Computed values

Y₃Ag₂Al (space group P4/mmm, No. 123)
functional: optB86b-vdW+U
density of states within about 0.4 eV of the Fermi level: 0.759 states/eV per atom

AgMgGaTe₃ (space group Cm, No. 8)
functional: DFT-r2SCAN
formation energy: -0.55 eV/atom

BaCdF₄ (space group Cmc2₁, No. 36)
functional: DFT-r2SCAN
electron mass (along c): 0.57 m_e
electron mass (along a): 0.57 m_e
electron mass (along b): 0.67 m_e

SrMgSn₂Al (space group I4̄m2, No. 119)
functional: r²SCAN+SOC
formation energy: -0.38 eV/atom

Zn₂Sn₂SbAs₃ (space group C2, No. 5)
functional: r²SCAN+rVV10
density: 5.61 g/cm³
energy above competing phases: 14 meV/atom
cohesive energy: 2.96 eV/atom

Hg₀.₀₆₂₅Zn₀.₉₃₇₅S₀.₁₈₇₅Se₀.₈₁₂₅/Zn₀.₁₂₅Mg₀.₈₇₅S₀.₈₇₅Se₀.₁₂₅ interface (substrate: GaAs(001))
functional: HSE06 with spin–orbit coupling
electron barrier from the first layer into the second: 0.607 eV
hole barrier from the first layer into the second: 1.226 eV
calculated first layer's gap: 2.187 eV
calculated second layer's gap: 4.020 eV

tetragonal perovskite PbTiO₃, mobile electrons
functional: r²SCAN with spin–orbit coupling
Seebeck coefficient at 300 K (doping 1e+18 per cm³): -609 μV/K
Seebeck coefficient at 300 K (doping 1e+19 per cm³): -410 μV/K
Seebeck coefficient at 300 K (doping 1e+20 per cm³): -213 μV/K
Seebeck coefficient at 300 K (doping 1e+21 per cm³): -46 μV/K

Cs₄HBrCl₂ (space group P2/m, No. 10)
functional: r²SCAN+rVV10
energy above hull: 52 meV/atom
cohesive energy: 2.90 eV/atom
density: 3.43 g/cm³

hedenbergite (CaFeSi₂O₆)
functional: revPBE+D3
isotropic shear modulus: 57.7 GPa
isotropic Young's modulus: 149 GPa
isotropic Poisson's ratio: 0.289
elastic constant C11: 226 GPa
elastic constant C12: 90.1 GPa
elastic constant C13: 67.7 GPa
lab value: shear modulus 61 GPa (hedenbergite, single crystal, 298 K, isotropic average)

K₃Ce₃ThSe₈ (space group R3̄m, No. 166)
functional: DFT-HSE06
calculated band gap: 3.02 eV

cubic YNiSb (110) with a cubic SiC₂N₄ (100) overlayer, coincidence cell 2
functional: r²SCAN+rVV10 with HSE06 band edges
valence offset (film less substrate): -3.01 eV
conduction offset (film less substrate): 2.15 eV

type-II clathrate Ge (space group Fd-3m), P on Ge's site, site 8a at 0.12 0.12 0.12
functional: DFT-HSE06
remark: further charges may be stable
transition level above valence band (+1/0): 1.40 eV
transition level below conduction band (+1/0): 0.02 eV
lab value: Ge (diamond, Fd-3m): defect level below the conduction band 0.012 eV (for P, donor), defect level below the conduction band 0.013 eV (for P, donor)

GeP₂ (space group Pa3̄, No. 205)
functional: DFT-PBEsol
density of states within about 0.4 eV of the Fermi level: 0.251 states/eV per atom

LaCu4As3 (space group P4/mmm)
functional: DFT-r2SCAN
plasma frequency: 4.19 eV
rms Fermi velocity: 5.88 ×10⁵ m/s
resistivity times mean free path: 17.2 ×10⁻¹⁶ Ω m²
lowest plasma frequency: 3.98 eV
highest plasma frequency: 4.58 eV
resistivity times mean free path along best axis: 14.8 ×10⁻¹⁶ Ω m²

FeBO₃ (space group Pnma, No. 62), T = 600 K
functional: r²SCAN+U
lattice thermal conductivity (a): 5.7 W/(m K)
lattice thermal conductivity (b): 5.6 W/(m K)
lattice thermal conductivity (c): 5.0 W/(m K)

Fm-3m LiCl(100) on P63/mmc MoTe2(0001)
functional: r²SCAN+rVV10 with HSE06 band edges
valence offset (film less substrate): -2.64 eV
conduction offset (film less substrate): 4.04 eV